Simulation summary

wurtz-stannite Cu$_2$CdSiSe$_4$, point defect $\mathrm{Dy_{Cd}}$
functional: r2SCAN with HSE06 band edges
remark: further charges may be stable; 4f levels left out
E(+/0) - E$_{VBM}$: 1.55 eV
donor ionization energy (+/0): 0.02 eV

wurtzite GaN (P63mc), C on N's site next to Cd on Ga's site
functional: DFT-HSE06
E(2+/−) - E$_{VBM}$: 1.02 eV
E$_{CBM}$ - E(2+/−): 2.17 eV
E(−/2−) - E$_{VBM}$: 2.24 eV
E$_{CBM}$ - E(−/2−): 0.96 eV

SrNb$_2$V$_2$O$_{11}$ (Cm), point defect $\mathrm{v_{O}}$, site multiplicity 4, Wyckoff letter b, coordinates 0.47, 0.26, 0.74
functional: DD-RSH-CAM
remark: further charges may be stable; By its imaginary polar vibration the perfect crystal would distort at 0 K, and these numbers are for the undistorted form
E(2+/+) - E$_{VBM}$: 3.01 eV

Ag$_2$ZnSnTe$_4$ (I$\bar{4}$), point defect $\mathrm{Al_{Sn}}$
functional: r2SCAN+rVV10 with HSE06 band edges
acceptor ionization energy (0/−): 0.04 eV
E$_{CBM}$ - E(0/−): 0.84 eV